Calculations on AlCdPd2Sr (space group I-4m2, no. 119) with r²SCAN yield a volume of the conventional unit cell of 215.7 Å³, a number of formula units Z of 2 and a volume per atom of 21.57 Å³.
Calculations on Zn2SrSi2O7 (space group Cmcm, no. 63) with r²SCAN yield a volume of the conventional unit cell (48 atoms) of 641.3 Å³.
Calculations on Bi2BaCs (space group P4/mmm, no. 123) with r²SCAN yield a volume of the conventional unit cell of 182.6 Å³ and a number of formula units Z of 1.
Calculations on Ga4P3As (space group Amm2, no. 38) with r²SCAN yield a volume of the conventional unit cell of 333.5 Å³, a number of atoms in the cell of 16 and a volume per atom of 20.85 Å³.
With PBEsol, we obtain for BaSr3Pt2 (space group R3m) a volume of the conventional unit cell (hexagonal axes) of 686.7 Å³, a number of formula units Z of 3 and a volume per atom of 38.15 Å³.
With r²SCAN, we obtain for ThNa2Sb2 (space group P-3m1, no. 164) a volume of the conventional unit cell of 158.8 Å³, a number of atoms in the cell of 5 and a volume per atom of 31.77 Å³.
Calculations on AuSc2Mg (space group P4/mmm, no. 123) with LDA yield a volume of the conventional unit cell of 78.52 Å³, a number of formula units Z of 1 and a volume per atom of 19.63 Å³.
With LDA, we obtain for RuScCs2O6 (space group Fm-3m, no. 225) a volume of the conventional unit cell (40 atoms) of 530.7 Å³.
Calculations on Mg3Lu4Al (space group P4/mmm) with MS-B86bl yield a volume of the conventional unit cell of 197.7 Å³ and a number of atoms in the cell of 8.
Calculations on RuMoGe (space group P-6m2, no. 187) with r2SCAN+rVV10 yield a volume of the conventional unit cell (Z = 1) of 43.42 Å³.
With PBE+U, we obtain for Cs2KCo3F9 (space group P63/mmc) a volume of the conventional unit cell (Z = 2) of 476.7 Å³.
With LDA, we obtain for cubic barium titanate (space group Pm-3m, no. 221) a volume of the conventional unit cell (Z = 1) of 61.50 Å³.
With r2SCAN+U+rVV10, we obtain for trirutile MoCr2O6 a volume of the conventional unit cell (18 atoms) of 184.5 Å³.
Calculations on BaGd2Se3 (space group C2/m) with MACE-MPA-0 (machine-learned potential) yield a volume of the conventional unit cell (12 atoms) of 340.9 Å³.
Calculations on Pt3S4Te2 (space group C2/m, no. 12) with rVV10 yield a volume of the conventional unit cell of 399.5 Å³ and a number of atoms in the cell of 18.
With optB88-vdW, we obtain for InBr (indium(I) bromide) (space group Pm-3m, no. 221) a volume of the conventional unit cell (Z = 1) of 63.62 Å³.